{"compound": "In₀.₆Al₀.₄Ox glass", "method": "r²SCAN+rVV10", "remark": "a learned potential made the glass", "ε_∞": 3.75, "static dielectric constant κ": 12.9}